Calculated properties

DFT-r2SCAN gives cubic Nb₁₁W₅ (Pm3̄m, #221) an ω_p of 7.60 eV, a root mean square (RMS) electron velocity on the Fermi surface of 6.15 ×10⁵ m/s and a figure of merit ρ_0λ of 5.75 ×10⁻¹⁶ Ω m².
DFT-r2SCAN predicts that Au8AlSn2 (C2/m) has an ω_p of 6.05 eV, a root mean square (RMS) electron velocity on the Fermi surface of 8.93 ×10⁵ m/s, a figure of merit ρ_0λ of 12.6 ×10⁻¹⁶ Ω m², a lowest free-carrier plasma energy of 5.29 eV, a Drude plasma energy (maximum over directions) of 6.65 eV and a product of resistivity and electron mean free path along the most favourable axis of 10.8 ×10⁻¹⁶ Ω m².